Calculated properties

We ran DFT (r2SCAN) on monoclinic Sr₂IrSiSe₆ (space group P2₁) and found that its unit cell volume is 528.4 Å³ and its number of atoms in the cell is 20. When orthorhombic TaCrCo (space group Imma) is calculated with DFT (r2SCAN), the volume of the conventional unit cell is 159.1 Å³ and the number of atoms in the cell is 12. We ran r2SCAN+rVV10 on trigonal Cs₂Rb₃K₄As₃ (space group P-3m1) and found that its unit-cell volume (Z = 1) is 420.6 Å³. We ran DFT (PBE) on β-KSiH3 (space group Pnma) and found that its cell volume V (Z = 4) is 330.0 Å³. When tetragonal Sr₂FeNbO₆ (space group P4/mmm) is calculated with MACE-MPA-0 (machine-learned potential), the cell volume is 132.2 Å³, the number of formula units Z is 1 and the volume per atom is 13.22 Å³. When orthorhombic Na₂ZnCl₄ (space group Cmmm) is calculated with LAK, the volume of the conventional unit cell is 323.2 Å³ and the number of atoms in the cell is 14. When tetragonal K₃OsS₄ (space group I4/mmm) is calculated with MACE-MPA-0 (machine-learned potential) (remark: doubtful: it relaxed to a cell whose proportions differ from the given one's by over 8%), the volume of the conventional unit cell (Z = 2) is 504.6 Å³ and the volume per atom is 31.54 Å³. When hexagonal Pd₃Cd (space group P6₃/mmc) is calculated with DFT (r2SCAN), the volume of the conventional unit cell is 127.3 Å³ and the number of formula units Z is 2. When cubic Ru₂Cu (space group Fm-3m) is calculated with DFT (PBE), the unit cell volume is 181.0 Å³ and the number of formula units Z is 4. When monoclinic B₄C (space group Cm) is calculated with PET-MAD (a learned potential that was trained on r2SCAN), at its own relaxed structure and not DFT's, the unit cell volume is 216.9 Å³ and the number of formula units Z is 6. When orthorhombic Sn₇C (space group Pmm2) is calculated with MS0, the unit cell volume (8 atoms) is 234.7 Å³. We ran DFT (PBEsol) on orthorhombic URe₂ and found that its unit cell volume (24 atoms) is 421.1 Å³ and its volume per atom is 17.55 Å³. When triclinic AlPOTe₂Se (space group P1) is calculated with MACE-MPA-0 (machine-learned potential), the unit cell volume is 167.6 Å³ and the number of formula units Z is 1. We ran DFT (PBE) on Ga3Al2P5 (space group R3m) and found that its unit cell volume (hexagonal axes) is 625.6 Å³, its number of formula units Z is 3 and its volume per atom is 20.85 Å³. We ran PET-OMat-S (machine-learned potential) on orthorhombic GaAl₄N₅ (space group Immm) and found that its cell volume V (20 atoms) is 173.6 Å³. We ran DFT (r2SCAN) on Sc5Pd4Al (space group P4/mmm) and found that its cell volume is 182.2 Å³ and its number of formula units Z is 1. We ran DFT (PBE) on YW2B2 (space group C2/c) and found that its volume of the unit cell (Z = 4) is 304.0 Å³. When ThNCl (space group P4/nmm) is calculated with DFT (r2SCAN), the volume of the conventional unit cell is 117.2 Å³ and the number of atoms in the cell is 6. When hexagonal MgCd₅Se₆ (space group P-62m) is calculated with vdW-DF-cx, the unit cell volume is 324.7 Å³, the number of atoms in the cell is 12 and the volume per atom is 27.06 Å³. We ran MACE-MPA-0 (machine-learned potential) on orthorhombic CuAl₃ (space group Cmmm) and found that its unit cell volume is 120.1 Å³ and its number of atoms in the cell is 8. When monoclinic In₂Ga₃N₅ (space group C2) is calculated with GFN1-xTB (tight binding), the unit cell volume is 287.8 Å³ and the number of formula units Z is 2. We ran DFT (PBE) on WCrSi4 (space group Cmmm) and found that its unit cell volume (Z = 2) is 155.0 Å³ and its volume per atom is 12.92 Å³. We ran DFT (PBEsol) on rock-salt GeS (space group Fm-3m) and found that its unit-cell volume is 152.1 Å³ and its number of formula units Z is 4. We ran DFT (r2SCAN) on tetragonal BeB₂S₄ (space group I-42m) and found that its cell volume V (Z = 2) is 195.7 Å³ and its volume per atom is 13.98 Å³.